Calculated properties

crystal & space group & system & theory & remark & result \\
\hline
Mg$_2$Cd$_3$TeS$_4$ & #119 & - & r2SCAN + SOC & - & 900 K thermoelectric power (TEP) without doping -346 μV K⁻¹ \\
Ba$_2$GaTeSe$_5$ & #36 & - & HSE06 hybrid DFT & - & calculated band-gap energy (incl. SOC) 0.00 eV \\
Rb$_4$NpO$_5$ & #79 & - & r2SCAN meta-GGA & - & magnetic moment per atom 0.00 μB per atom \\
Sr$_2$Sc$_2$(B$_2$O$_5$)(BO$_3$)$_2$ & #2 & N at the O position (NO), Wyckoff site 1a, x = 0, y = 0, z = 0 & r2SCAN with HSE06 band edges & further charges may be stable & acceptor ionization energy (0/−1) 2.61 eV; (0/−1) thermodynamic transition level below the conduction band edge 3.85 eV \\
Na$_2$BiInTe$_4$ & #10 & - & DFT (PBEsol) & - & lowest zone-centre optic mode frequency (negative when imaginary) 31.62 cm^-1 \\
MgZnO$_2$ & #33 & - & r2SCAN meta-GGA & - & magnesium electric field gradient (V$_{zz}$) 0.40 ×10²¹ V/m²; EFG asymmetry parameter η at the Mg site 0.55; Mg quadrupolar coupling magnitude 1.94 MHz; Mg NQR frequency ν$_{NQR}$ (highest line) 0.552 MHz; zinc electric field gradient (V$_{zz}$) 0.79 ×10²¹ V/m²; EFG asymmetry parameter η at the Zn site 0.54 \\
largely disordered Ir$_3$Sr–a-Al$_2$O$_3$ interface & - & - & r2SCAN with HSE06 band edges & a learned potential made the glass; doubtful & hole injection barrier 4.641 eV \\
beta-Mg2P2O7 & C2/m & C on O's site, site 2c at 0 0 0.5 & HSE06 hybrid DFT & - & (−1/−2) thermodynamic transition level above the valence band edge 4.33 eV; (−1/−2) thermodynamic transition level below the conduction band edge 3.17 eV \\
TiTaSi & #129 & - & r2SCAN meta-GGA & without LO-TO splitting & highest phonon wavenumber at q = 0 (without LO–TO splitting) 388 cm^-1 \\
PdTiO$_4$ & #65 & temperature: 300 K & r2SCAN meta-GGA & - & median group velocity of heat-carrying phonons along the direction of highest thermal conductivity 3.7 km s⁻¹; median relaxation time of heat-carrying phonons along the highest-κ direction 5.6 ps \\
Ca4YPt5 & P4/mmm & - & r2SCAN meta-GGA & - & g(E$_F$) 0.21 per eV per atom \\
Sc$_2$TiInN & #123 & - & r2SCAN meta-GGA & - & scandium electric field gradient (V$_{zz}$) -5.89 ×10²¹ V/m²; EFG asymmetry parameter η at the Sc site 0.21; Sc quadrupolar coupling magnitude 31.3 MHz; Sc NQR frequency ν$_{NQR}$ (highest line) 6.68 MHz; titanium electric field gradient (V$_{zz}$) -9.15 ×10²¹ V/m²; EFG asymmetry parameter η at the Ti site 0.00 \\
Zr$_2$TaRu$_5$Si$_2$ & #127 & dilute W solute & r2SCAN meta-GGA & it replaces Ta; with a chemical potential of -1.09 eV for the replaced atom & solution energy E$_{sol}$ (elemental solute reference) 0.61 eV \\
Au5In2Ga & P1 & - & r2SCAN meta-GGA & - & shortest Au–Ga distance 2.61 angstrom; shortest Au–In distance 2.74 angstrom \\
Zn$_{0.63}$Sn$_{0.22}$In$_{0.15}$O$_{1.295}$ glass & - & - & r2SCAN+rVV10 & a learned potential made the glass; this method failed its lab check; its conductivities tend to be low & κ$_{AF}$(600 K) 0.906 W m⁻¹ K⁻¹ \\
Mn2SbBi & R-3m & on the lattice of Sc2SbBi & optB88-vdW & - & magnetic moment per atom 2.01 μB per atom \\
Ba2BiSbO6 & C2/m & N on O's site, site 8j at 0.03 0.27 0.3 & HSE06 hybrid DFT & - & (+1/0) thermodynamic transition level above the valence band edge 0.21 eV; donor ionization energy (+1/0) 2.60 eV; acceptor ionization energy (0/−1) 0.57 eV; (0/−1) thermodynamic transition level below the conduction band edge 2.24 eV \\
ZrTi$_2$NiPd$_3$As$_4$ & #6 & - & r2SCAN meta-GGA & - & Bader volume averaged over Zr sites 13.5 Å3; Bader volume averaged over Ti sites 10.6 Å3; Bader volume averaged over Ni sites 12.7 Å3; Bader volume averaged over Pd sites 18.1 Å3; Bader volume averaged over As sites 20.5 Å3 \\
CsK$_3$Na$_8$ & #156 & - & r2SCAN meta-GGA & - & formation energy per atom 0.00 eV atom⁻¹ \\
Bi$_6$ZnO$_4$(AsO$_4$)$_4$ & #1 & - & r2SCAN shifted to the HSE06 gap & - & n$_∞$ 2.08; high-frequency relative permittivity 4.32; real refractive index (589 nm) 2.13; birefringence in the long-wavelength limit 0.036; birefringence at a wavelength of 589 nm 0.040; Abbe's number 28 \\
CoSb$_2$Se$_4$ & #12 & - & r2SCAN+rVV10 & - & magnetic moment per atom 0.00 μB per atom \\
TiAu$_2$Zn$_3$ & #12 & - & r2SCAN meta-GGA & - & largest spin magnetic moment in an atom-centered sphere 0.77 μB \\
LiSr$_2$IO$_6$ & #12 & - & r2SCAN meta-GGA & - & energy above the ground-state hull 0.0 meV/atom; E$_{coh}$ per atom 4.37 eV atom⁻¹; mass density 5.42 g/cm³; ΔE$_f$ with SOC -2.017 eV atom⁻¹ \\
beta-Hf$_2$O(PO$_4$)$_2$ & - & holes & HSE06 + SOC & - & (S²σ/τ)_max at T = 300 K 8.7 ×10¹⁰ W/(m K² s); (S²σ/τ)_max at T = 600 K 16 ×10¹⁰ W/(m K² s); (S²σ/τ)_max at T = 900 K 20 ×10¹⁰ W/(m K² s) \\
GaO & #41 & - & the study of doping limits (r2SCAN, against HSE06's band edges) & - & p-type Fermi level limit above E$_v$ -0.08 eV; upper limit of the Fermi level under n-type doping, measured down from the CBM -0.51 eV \\
Li3Ni4Sn2 & P-3m1 & - & r2SCAN meta-GGA & - & lowest antisite pair formation energy 0.09 eV \\
Ta$_5$VC$_6$ & #12 & - & r2SCAN meta-GGA & - & magnetic moment per atom 0.00 μB per atom \\
C$_4$H$_{12}$Cl$_2$PdS$_2$ & #14 & - & r2SCAN+rVV10 & - & Pd 4d electron count per atom (filled states) 8.9; band center ε_4d − E$_{VBM}$ of occupied Pd states -1.68 eV; C 2p electron count per atom (filled states) 3.4; H 1s electron count per atom (filled states) 0.6; band center ε_1s − E$_{VBM}$ of occupied H states -5.18 eV; S 3p electron count per atom (filled states) 4.0 \\
Mg3ZnO4 & Cmmm & Mg on Zn's site, in the growth that favours it most & r2SCAN with HSE06 band edges & Its formation energy is below zero at every Fermi level, so either the crystal takes up this defect in bulk, or a competing phase that would limit it isn't listed & ΔE$_f$(q = 0) with the Fermi energy at the VBM -0.29 eV \\
Mg2WMoO6 & P21/c & - & r2SCAN+U & - & dE_g/dP -2.7 meV/GPa; calculated V(dE_g/dV) 0.52 eV; calculated volume deformation potential of the minimum direct band gap 0.52 eV; slope of ln(magnetic moment) vs. ln(volume) 0.09; incompressibility K 191 GPa \\
Cu2HgGeSe2S2 & C2 & N on S's site & r2SCAN with HSE06 band edges & - & acceptor ionization energy (0/−1) 0.02 eV; (0/−1) thermodynamic transition level below the conduction band edge 0.74 eV \\
VCr2AlB4 & Pmmm & (001) surface, ending in Al over Cr and, on the other side, ending in Cr over B & r2SCAN meta-GGA & - & average surface energy 2.32 J m⁻²; average isotropic surface stress (positive = tensile) -0.1 N/m \\